DFT results

When WMnZnO$_6$ (P4$_2$nm, no. 102) is calculated with r2SCAN+U, the Zn RMS displacement per axis at 298 K is 0.077 Å, the Mn RMS displacement per axis at 298 K is 0.056 Å, the W RMS displacement per axis at 298 K is 0.054 Å and the O RMS displacement per axis at 298 K is 0.072 Å.
When Pd$_2$Mg$_3$Ca$_2$ (C2/m, no. 12) ((001) in-plane biaxial strain of +1%) is calculated with DFT (r2SCAN), the mean atomic volume is 23.0 A^3/atom.
We ran DFT (r2SCAN) on InBF4 (Pnma) and found that its convex hull distance ΔE$_{hull}$ is 0.0 meV/atom, its cohesive energy per atom is 4.74 eV/atom and its mass density is 3.62 g/cm^3.
We ran optB88-vdW on PdTe$_2$ (Pnnm, no. 58) and found that its min. optical phonon freq. at Γ (imag. as negative) is 42.08 cm^-1.
When interstitial Hf (Hf$_\text{i}$) in m-HfO$_2$ is calculated with r2SCAN with HSE06 band edges (remark: further charges may be stable), the donor level (+/0) above E$_v$ is 4.73 eV and the donor level (+/0) below E$_c$ is 0.96 eV.
When CuAu2Te4 (C2/m) is calculated with DFT (r2SCAN), the interband contribution to ε$_2$ at 3 eV is 11 and the interband contribution to ε$_2$ at 5 eV is 4.8.
We ran r2SCAN+D3(BJ) on LaH$_2$I (P-3m1, no. 164) ([11-20]–[0001] shear strain: +1.8%) and found that its min. optical phonon freq. at Γ (imag. as negative) is 34.45 cm^-1.
We ran optB86b-vdW on TaNbGe (Fmmm) and found that its enthalpy of formation is -0.34 eV/atom.